r2SCAN+rVV10 gives C16H16BLiO20 (space group #82) a volume of the unit cell (Z = 2) of 1065 Å³.